{"compound": "GaSiO3", "space_group": "P-31m", "system": "at 300 K", "method": "r²SCAN", "cubic forces at classical thermal displacements percent of harmonic": 11, "four phonon percent of heat carrying phonons scattering": 2, "tunnelling percent of conductivity": 1}
{"compound": "P63/mmc SrCuAs(10-10) grown on I4/mmm Rb2HgO2(001)", "method": "r2SCAN+rVV10", "work of separation [J/m²]": 0.683, "shortest distance across [Å]": 1.96, "interface dipole [eV]": 2.41}
{"compound": "MgAs2", "space_group": "I4122", "method": "r²SCAN", "computed band gap [eV]": 1.18}
{"compound": "LiLaIn2Cl6", "space_group": "C2/m", "method": "r2SCAN+rVV10", "energy of formation [eV per atom]": -1.90}
{"compound": "Ti47In16Sb", "space_group": "Cm", "method": "r²SCAN", "volume [Å³ per atom]": 18.4}
{"compound": "Zr8Co2IrPt", "space_group": "P422, No. 89", "system": "superlattice with a 1 + 1 repeat", "method": "optB88-vdW", "remark": "doubtful: it includes the strain energy of another functional's geometry", "energy of formation [eV per atom]": -0.53}
{"compound": "Ga2AlNP2", "space_group": "Imm2", "system": "at 4 GPa", "method": "HSE06", "computed smallest direct gap [eV]": 1.254}
{"compound": "amorphous 67.5SnO2–32.5Ga2O3 (mol%)", "method": "r2SCAN+rVV10", "remark": "a learned potential made the glass", "Cahill-Pohl minimum thermal conductivity at 300 K [W/(m K)]": 1.0, "Cahill-Pohl minimum thermal conductivity at high temperature [W/(m K)]": 1.1, "longitudinal speed of sound [km/s]": 5.33, "transverse speed of sound [km/s]": 2.79}